Calculated properties

r2SCAN meta-GGA predicts that the lanthanum zinc silicide LaZnSi [Pmmm, orthorhombic] has a unit-cell volume (6 atoms) of 134.8 Å³.
Stillinger-Weber (force field) gives Hg3Zn5S5Se3 [P3m1, trigonal] a unit cell volume (16 atoms) of 363.8 Å³ and a volume per atom of 22.74 Å³.
DFT-LDA gives delafossite YCuO2 [R-3m] a unit-cell volume (hexagonal axes) of 176.0 Å³, a number of atoms in the cell of 12 and a volume per atom of 14.67 Å³.
r2SCAN meta-GGA gives Y3AgAl8 [R3m] a cell volume (hexagonal axes, 36 atoms) of 708.5 Å³.
r2SCAN+rVV10 gives the tantalum niobium chloride Ta2NbCl7 [C2/m, monoclinic] a unit-cell volume of 885.6 Å³, a number of atoms in the cell of 40 and a volume per atom of 22.14 Å³.
r2SCAN meta-GGA predicts that the cobalt nickel silicide CoNiSi2 [P21/m, monoclinic] has a unit-cell volume of 93.68 Å³ and a number of atoms in the cell of 8.
DFT (PBEsol) predicts that the chromium molybdenum nitride CrMoN2 [P63/mmc, hexagonal] has a unit cell volume of 70.58 Å³ and a number of formula units Z of 2.
r2SCAN meta-GGA gives the barium indium telluride BaIn2Te4 [I422, tetragonal] a cell volume V of 540.5 Å³ and a number of atoms in the cell of 14.
r2SCAN meta-GGA gives the lithium lutetium selenide LiLuSe2 [R-3m, rhombohedral] a conventional cell volume (hexagonal axes, Z = 3) of 266.2 Å³ and a volume per atom of 22.18 Å³.
r2SCAN meta-GGA gives the silver cobalt oxide Ag2CoO5 [C2/c, monoclinic] a volume of the unit cell (Z = 4) of 365.4 Å³ and a volume per atom of 11.42 Å³.
r2SCAN meta-GGA predicts that D022 TaAl3 [I4/mmm] has a unit cell volume of 125.1 Å³, a number of formula units Z of 2 and a volume per atom of 15.64 Å³.
r2SCAN meta-GGA gives the barium lanthanum ruthenium oxide Ba2LaRuO6 [R-3, rhombohedral] a unit cell volume (hexagonal axes, Z = 3) of 470.7 Å³.
PET-MAD-S 1.6+D3(BJ) (machine-learned potential) predicts that the tantalum niobium phosphide TaNb3P4 [C2, monoclinic] has a unit cell volume of 250.2 Å³, a number of formula units Z of 2 and a volume per atom of 15.64 Å³.
HSE06+D3 gives TaCl5 [C2/m] a cell volume V of 1879 Å³ and a number of formula units Z of 12.
r2SCAN meta-GGA predicts that the manganese germanide MnGe2 [I4/mcm, tetragonal] has a volume of the unit cell (Z = 4) of 182.6 Å³ and a volume per atom of 15.22 Å³.
SevenNet-0 (machine-learned potential) predicts that CuGeBiTe [R3m] has a volume of the conventional unit cell (hexagonal axes) of 357.7 Å³ and a number of formula units Z of 3.
r2SCAN+rVV10 gives Cu8Cd3PdSn4Te8Se8 [Imm2, orthorhombic] a cell volume V of 1692 Å³ and a number of atoms in the cell of 64.
r2SCAN+rVV10 gives the potassium thallium selenide KTlSe [P3m1, trigonal] a unit cell volume (Z = 1) of 101.0 Å³.
DFT (PBEsol) predicts that the strontium ruthenium tantalum oxide Sr2RuTaO6 [P4/mmm, tetragonal] has a conventional cell volume (10 atoms) of 124.8 Å³.
PET-OMAD-S (machine-learned potential) gives CsRbV2N4 [F-43m] a volume of the conventional unit cell of 561.7 Å³, a number of formula units Z of 4 and a volume per atom of 17.55 Å³.
r2SCAN+rVV10 predicts that Pb(IO3)F [Pca21, orthorhombic] has a volume of the conventional unit cell of 375.1 Å³, a number of formula units Z of 4 and a volume per atom of 15.63 Å³.
r2SCAN meta-GGA gives the manganese bismuth telluride Mn2BiTe [P-6m2, hexagonal] a cell volume V of 98.20 Å³ and a number of atoms in the cell of 4.
PET-MAD-S 1.6 (machine-learned potential) predicts that MoSi2-type Ti2Zn [I4/mmm] has a volume of the conventional unit cell of 96.92 Å³ and a number of atoms in the cell of 6.
DFT (PBEsol) gives Cu2NiSn [P4/nmm] a conventional cell volume (Z = 2) of 106.4 Å³.
r2SCAN meta-GGA gives Mg4Pb2Se5S [C2/m, monoclinic] a volume of the unit cell (24 atoms) of 549.9 Å³ and a volume per atom of 22.91 Å³.
PET-MAD-S 1.6 (machine-learned potential) predicts that the cesium tin lead iodide Cs2SnPbI6 [P4/mmm, tetragonal] has a cell volume V (10 atoms) of 497.0 Å³.
DFT (PBEsol) gives the strontium zirconium lead oxide Sr2ZrPbO6 [P4/mmm, tetragonal] a unit cell volume (10 atoms) of 145.8 Å³ and a volume per atom of 14.58 Å³.
DFT (PBEsol) predicts that Mn2NAs [P-6m2] has a conventional cell volume (Z = 1) of 41.46 Å³.
r2SCAN meta-GGA predicts that Tb7Se8 [Fm-3m] has a unit-cell volume of 1520 Å³ and a number of formula units Z of 4.
r2SCAN+rVV10 predicts that Sr2YSb3Te8 [C2/m, monoclinic] has a unit cell volume of 1025 Å³, a number of atoms in the cell of 28 and a volume per atom of 36.60 Å³.
PET-OMAD-S (machine-learned potential) gives the Nb-Pt-Pd compound NbPt5Pd2 [I4/mmm, tetragonal] a volume of the unit cell of 241.3 Å³ and a number of formula units Z of 2.
PBE+D3(BJ) predicts that In4PAs3 [P-4m2, tetragonal] has a conventional cell volume of 224.3 Å³ and a number of atoms in the cell of 8.